Simulation summary

When orthorhombic Ni2Ca2Si (space group Fdd2) is calculated with r²SCAN, the shear modulus is 32.5 GPa, the Young's modulus (Y) is 84.8 GPa, the ν is 0.30, the mass density is 4.03 g/cm³, the modulus of hydrostatic compression is 71.4 GPa and the universal anisotropy is 0.28.
We ran r²SCAN on trigonal ZnSrAsO (space group P-3m1) and found that its electron occupation of the 3d subshell per zinc atom is 10, its occupied Zn 3d band center relative to the valence band maximum is -7.47 eV, its electron occupation of the 4s subshell per arsenic atom is 1.7, its occupied As 4s band center relative to the valence band maximum is -11.49 eV, its electron occupation of the 4p subshell per arsenic atom is 4.2 and its occupied As 4p band center relative to the valence band maximum is -3.30 eV.